DFT-r2SCAN predicts that Sr3BN3 [P4/mmm, tetragonal] has a cell volume (Z = 1) of 122.8 Å³ and a volume per atom of 17.54 Å³. DFT-r2SCAN predicts that Y3Ni2Ge3 [Cmcm, orthorhombic] has a cell volume (32 atoms) of 607.4 Å³. MACE-MPA-0 (machine-learned potential) predicts that SrCaLa2Pt [P4/mmm] has a unit cell volume of 196.4 Å³, a number of formula units Z of 1 and a volume per atom of 39.27 Å³. DFT-HSE06 predicts that RbLiO [Cmce, orthorhombic] has a cell volume V (24 atoms) of 399.6 Å³. DFT-r2SCAN gives MgGd3O [Pm-3m] (remark: not the ground state) a unit cell volume (Z = 1) of 117.0 Å³. r²SCANh predicts that Ba2GeTe2Se2 [P2_1/m, monoclinic] has a unit-cell volume of 485.4 Å³ and a number of formula units Z of 2. DFT-PBEsol predicts that CuNi3O4 [Fmmm, orthorhombic] has a volume of the unit cell of 315.2 Å³ and a number of atoms in the cell of 32. PET-OMat-S (machine-learned potential) gives spinel Ni3O4 (remark: not the ground state) a conventional cell volume (Z = 8) of 574.1 Å³ and a volume per atom of 10.25 Å³. r²SCAN+D3(BJ)+SOC predicts that TiAlTa2C4 [P2/m, monoclinic] has a volume of the unit cell (Z = 1) of 83.28 Å³. r²SCAN+rVV10 gives Mn2PtAl2 [Cmmm] a conventional cell volume of 284.4 Å³ and a number of atoms in the cell of 20. DFT-r2SCAN predicts that cubic HfO2 [Fm-3m] has a volume of the conventional unit cell (12 atoms) of 129.5 Å³. SevenNet-0 (machine-learned potential) gives LiTi3O4 [Cmmm, orthorhombic] a unit cell volume (Z = 2) of 149.5 Å³.